Computed values

Al2TeO6 [P-31m] by HSE06 => volume of the conventional unit cell 82.80 Å³, number of atoms in the cell 9, volume per atom 9.200 Å³
Ti4CrC2N3 [I4mm] by PBEsol (remark: not the ground state) => unit cell volume (Z = 2) 184.3 Å³
Li<sub>5</sub>Yb<sub>2</sub>PbBi<sub>2</sub> [I4mm] by r2SCAN+rVV10 => unit cell volume (20 atoms) 447.8 Å³, volume per atom 22.39 Å³
Ir4RhAl5 [P4/m] by SG4 => cell volume V (Z = 1) 133.0 Å³
PbLuAuSe3 [Cmcm] by rev-vdW-DF2 => unit cell volume 641.8 Å³, number of atoms in the cell 24
TiNi (nitinol) [P4/nmm] by r2SCAN+rVV10 => volume of the conventional unit cell 53.25 Å³, number of formula units Z 2
La<sub>3</sub>Ni<sub>3</sub>Sn<sub>4</sub> [I-43d] by r2SCAN => unit-cell volume (Z = 4) 939.2 Å³
MnP-type platinum silicide by PBEsol => cell volume (8 atoms) 119.1 Å³
PSF3 [P21/c] by r2SCAN+D3 => unit cell volume (Z = 4) 360.2 Å³, volume per atom 18.01 Å³
Na3H2F [Immm] by r2SCAN => cell volume V (Z = 2) 157.3 Å³, volume per atom 13.11 Å³
Pt<sub>2</sub>Ge [Pnma] by r2SCAN => unit cell volume 187.7 Å³, number of atoms in the cell 12, volume per atom 15.64 Å³
CsAgMgTe<sub>2</sub> [I-4m2] by r2SCAN+rVV10 => cell volume (10 atoms) 329.9 Å³
GeSi<sub>2</sub>O<sub>6</sub> [C2] by rigid-ion Morse (force field) => conventional cell volume 247.3 Å³, number of atoms in the cell 18
Sb<sub>2</sub>O<sub>5</sub> (antimony pentoxide) [P2<sub>1</sub>/c] by r2SCAN (remark: doubtful) => volume of the conventional unit cell 320.4 Å³, number of formula units Z 4, volume per atom 11.44 Å³
LiCoBr<sub>2</sub>Cl [P-1] by r2SCAN+U => volume of the unit cell (Z = 2) 220.8 Å³, volume per atom 22.08 Å³
LuYAl2O6 [R32] by PBEsol => unit cell volume (hexagonal axes) 298.9 Å³, number of formula units Z 3, volume per atom 9.963 Å³
beta-gallium(II) sulfide [P6<sub>3</sub>/mmc] by CHGNet 0.3.0+D3(BJ) (machine-learned potential) (remark: doubtful: it relaxed to a cell whose proportions differ from the given one's by over 8%) => cell volume V 165.3 Å³, number of atoms in the cell 8
LaYCu<sub>2</sub>Ga<sub>6</sub> [Amm2] by r2SCAN => unit-cell volume 366.6 Å³, number of formula units Z 2
ThBiSb [P4/nmm] by vdW-DF-cx => unit-cell volume 180.5 Å³, number of formula units Z 2
NbWAl<sub>10</sub> [R-3] by r2SCAN => unit-cell volume (hexagonal axes, Z = 3) 558.2 Å³, volume per atom 15.51 Å³
CsRbAl2As2O7 [Imm2] by PBEsol => volume of the unit cell 474.4 Å³, number of atoms in the cell 26, volume per atom 18.25 Å³
SrPdNpS<sub>3</sub> [P2<sub>1</sub>/m] by r2SCAN => unit cell volume (Z = 2) 283.0 Å³
ferroelectric LiTaO3 [R3c] by BLYP => cell volume V (hexagonal axes) 333.0 Å³, number of atoms in the cell 30, volume per atom 11.10 Å³
PbCdSnTe3 [P3m1] by PBEsol => unit-cell volume (Z = 1) 181.3 Å³
ScMoV<sub>4</sub> [F-43m] by r2SCAN => unit cell volume 362.4 Å³, number of atoms in the cell 24
Lu<sub>2</sub>TeS [P6<sub>3</sub>/mmc] by r2SCAN => conventional cell volume 182.9 Å³, number of formula units Z 2
Th<sub>3</sub>N<sub>4</sub> (thorium(IV) nitride) [I-43d] by HSE06 => unit cell volume (28 atoms) 439.6 Å³
V<sub>17</sub>Si<sub>40</sub> [P1] by r2SCAN => unit cell volume (Z = 1) 741.6 Å³, volume per atom 13.01 Å³
tau-boride Co<sub>20</sub>Al<sub>3</sub>B<sub>6</sub> by r2SCAN => unit cell volume 1124 Å³, number of formula units Z 4
Y4Mn3Re3Ni2Si8 [I-42m] by SevenNet-l3i5 (machine-learned potential) => volume of the unit cell (Z = 2) 651.7 Å³, volume per atom 16.29 Å³
BaAs<sub>2</sub> [P2<sub>1</sub>/m] by PBEsol => volume of the conventional unit cell 166.2 Å³, number of formula units Z 2, volume per atom 27.71 Å³
In<sub>2</sub>NAs [P3m1] by PBEsol => unit cell volume 85.04 Å³, number of atoms in the cell 4